PbBi2Nb2O9 (Cmc21) was studied in r²SCAN, where its formation energy per atom equals -2.2 eV atom⁻¹.
Pd2Rh3Ta3 (Pmmm) was studied in r²SCAN, where its shear modulus of elasticity equals 103 GPa, its Young's modulus E equals 271 GPa, its Poisson's ratio equals 0.32, its ρ equals 14.5 g/cm³, its modulus of hydrostatic compression equals 249 GPa and its A^U equals 0.71.
Within r²SCAN+rVV10, AlBi3S6 (Cmc21) is found to have a convex hull distance ΔE_hull of 36 meV per atom, a cohesion energy of 3.60 eV atom⁻¹, a ρ of 5.77 g/cm³ and a formation enthalpy with spin-orbit coupling of -0.515 eV atom⁻¹.
Rh6Ru2Cr (C2/m) (+2.4% biaxial strain in the (001) plane) was studied in GGA-PBEsol, where its cell volume per atom equals 14 Å3/atom.
Within r²SCAN, BiLiS2 (I41/amd) is found to have a calculated E_g of 0.9 eV.
Within r²SCAN+rVV10, ScCuTe2 (C2/m) is found to have an electron band mass of 0.71 mₑ.
Within r²SCAN, the (100) surface of triclinic CaSi2O5 (terminated by O over Si, O and O and, on the other side, terminated by O over CaO) is found to have an average surface energy of 1.23 J/m^2, a filled surface-state position with respect to the VB maximum of 1.03 eV, an unoccupied surface-state depth (E_c − E_ss) of 1.35 eV and a mean tensile surface stress averaged over in-plane directions of -0.4 N/m.
Within DFT-LDA, CFN (Imm2) (remark: doubtful) is found to have a directional harmonic mean hole mass ⟨1/m_h*⟩⁻¹ of 2.997 mₑ.
Mg on La's site in LaAlO3 (Cmcm) (site 8e at 0.33 0 0) was studied in HSE, where its charge-state transition level (0/-) referenced to the VBM equals 0.89 eV and its charge-state transition level (0/-) under the CBM equals 5.19 eV.
Within r²SCAN with spin–orbit coupling, CsBaSiO4H (P21) is found to have a r2SCAN E_g w/ SOC of 4.34 eV.
Within HSE, PtS2Cl2 (C2/m) is found to have a calculated electronic band gap of a single layer of 1.42 eV.
Pb2BO3F (P63/m) was studied in r²SCAN, where its frequency ω of the strongest infrared-active mode equals 1219 1/cm, its infrared intensity I_IR of the strongest IR-active phonon equals 1770 km/mol, its ΣI_IR equals 5736 km/mol and its frequency of the highest polar LO mode equals 1343 1/cm.